First-principles data

| Crystal | Symmetry | System | experimental value | Functional | Remark | Result |
|---|---|---|---|---|---|---|
| trigonal MgZnNiTi₃O₉ | P3, trigonal | - | - | r²SCAN+U and HSE06 | - | ion-clamped dielectric constant 4.69; ionic contribution to the dielectric constant 14.4; refraction index 2.17; birefringence 0.192; reflectivity below the band gap 0.136; high-frequency polarizability α∞ 20.2 Å³ per formula unit |
| cubic TiCr₂ | Fd3̄m, cubic | Cu dopant on a Cr site, 1/16 substitution | - | DFT (LDA) | - | electronic density of states near the Fermi level (within about 0.4 eV) 0.866 states/eV per atom |
| monoclinic bismuth(III) phosphate (BiPO₄) | C2/c, monoclinic | (110) facet | - | DFT-r2SCAN | - | surface formation energy 0.56 J/m2 |
| cubic uranium beryllide (UBe₁₃) | Fm3̄c, cubic | - | C11 = 265 GPa (298 K, inelastic neutron scattering), C44 = 134 GPa (298 K, inelastic neutron scattering) | DFT-r2SCAN | - | single-crystal elastic constant C11 305 GPa; single-crystal elastic constant C12 19.7 GPa; single-crystal elastic constant C44 131 GPa |
| orthorhombic Ca₄CuZn₃ | Pmm2, orthorhombic | - | - | DFT-r2SCAN | - | color coordinate L* 87; CIE a* -2; yellowness (b*) 5; chroma in the CIE L*a*b* colour space 5 |
| orthorhombic LaSnGe | Cmcm, orthorhombic | - | - | DFT-r2SCAN | - | electric field gradient Vzz at Ge -9.70 ×10²¹ V/m²; (Vxx − Vyy)/Vzz at the Ge site 0.04; absolute value of the nuclear quadrupole coupling constant of germanium 46.0 MHz; highest nuclear quadrupole resonance frequency of germanium 7.66 MHz |
| CoNiGe4 | R-3m | - | - | r²SCAN-L | doubtful: it includes the strain energy of another functional's geometry | ΔEf -0.07 eV per atom |
| tetragonal Zr₃TiPd₂ | P4mm, tetragonal | - | - | DFT-r2SCAN | - | hyperbolic bandwidth 0.00 eV; average interband ε₂ between 800 and 2500 nm 39 |
| orthorhombic palladium(II) disulfate (PdS₂O₇) | Cmcm, orthorhombic | - | - | r²SCAN+rVV10 | - | crystal density 3.66 g cm⁻³; ΔE vs. competing phases 18 meV/atom; cohesive energy (E_coh) 4.18 eV per atom |
| rhombohedral SrIrO₃ | R3̄c, rhombohedral | - | - | DFT-r2SCAN | - | total spin magnetic moment with spin-orbit coupling 0.53 μB per formula unit |
| ZnCr2F12 | P-1 | - | - | DFT-HSE06 | - | calculated minimum direct band gap 2.80 eV |
| tetragonal La₄Pd₃O₈ | I4/mmm, tetragonal | biaxially strained by +1.6% in the (001) plane, cell otherwise fixed | - | DFT-HSE06 | - | calculated band gap 0.00 eV |